Computed values

The (0001) face of ZnPdDy (No. 189) (top layer Pd₂Zn₃, then Dy₃Pd and, on the other side, top layer Dy₃Pd, then Pd₂Zn₃) was studied in r2SCAN, where its averaged surface energy E_surf equals 1.32 J/m² and its mean tensile surface stress averaged over in-plane directions equals 0.6 N/m.